{"compound": "monoclinic Gd8Sn3O8 (gadolinium tin oxide)", "space_group": "C2/m", "system": "(100) surface, a half-occupied layer of Sn termination above O", "method": "r²SCAN", "mean tensile surface stress (τ_11 + τ_22)/2 [N/m]": 0.1}
{"compound": "Ti2O3", "space_group": "Immm", "system": "(011) surface, ending in O over Ti, O and Ti", "method": "r²SCAN+U", "mean tensile surface stress (τ_11 + τ_22)/2 [N/m]": 1.2}
{"compound": "hexagonal intermetallic TbTc2", "space_group": "P63/mmc", "system": "(0001) surface, a half-occupied layer of Tc termination above Tb", "method": "r²SCAN", "mean tensile surface stress (τ_11 + τ_22)/2 [N/m]": 2.9}
{"compound": "tetragonal ScTiN2 (scandium titanium nitride)", "space_group": "P4/mmm", "system": "(100) surface, a half-occupied layer of ScN termination above TiN", "method": "r²SCAN", "mean tensile surface stress (τ_11 + τ_22)/2 [N/m]": 1.0}
{"compound": "tetragonal intermetallic Au4Ga3", "space_group": "I4/mmm", "system": "(101) surface, a half-occupied layer of Ga termination above Au", "method": "r²SCAN", "mean tensile surface stress (τ_11 + τ_22)/2 [N/m]": -0.1}
{"compound": "hexagonal intermetallic Zr6TiBi2", "space_group": "P-62m", "system": "(10-10) surface, Zr termination above Bi", "method": "r²SCAN", "mean tensile surface stress (τ_11 + τ_22)/2 [N/m]": 0.8}
{"compound": "monoclinic Ba2P7Cl", "space_group": "P21/m", "system": "(001) surface, P termination above P and Ba", "method": "r²SCAN+rVV10", "mean tensile surface stress (τ_11 + τ_22)/2 [N/m]": 0.3}
{"compound": "rhombohedral Ti8C5 (titanium carbide)", "space_group": "R-3m", "system": "(0001) surface, a half-occupied layer of C termination above 4 Ti", "method": "r²SCAN", "mean tensile surface stress (τ_11 + τ_22)/2 [N/m]": 0.3}
{"compound": "perovskite-type ScRh3B", "system": "(111) surface, a half-occupied layer of B termination above ScRh3", "method": "r²SCAN", "mean tensile surface stress (τ_11 + τ_22)/2 [N/m]": 1.6}
{"compound": "rhombohedral Ca2Pd3Ge (calcium palladium germanide)", "space_group": "R-3m", "system": "(0001) surface, a half-occupied layer of Ge termination above Ca", "method": "r²SCAN", "mean tensile surface stress (τ_11 + τ_22)/2 [N/m]": 2.4}
{"compound": "tetragonal Sr6Bi3O2 (strontium bismuth oxide)", "space_group": "I4/mmm", "system": "(101) surface, Sr termination above O", "method": "r²SCAN+rVV10", "mean tensile surface stress (τ_11 + τ_22)/2 [N/m]": 0.6}
{"compound": "tetragonal Ge5AsTe4", "space_group": "I4/mmm", "system": "(101) surface, a half-occupied layer of Ge termination above Te, Ge, Te, Ge and As", "method": "r²SCAN+rVV10", "mean tensile surface stress (τ_11 + τ_22)/2 [N/m]": 0.9}